First-principles data

cubic MnS (100)/cubic NbRuSb (110) heterojunction
functional: r2SCAN+rVV10 with HSE06 band edges
valence offset (film less substrate): -0.87 eV
conduction offset (film less substrate): 0.95 eV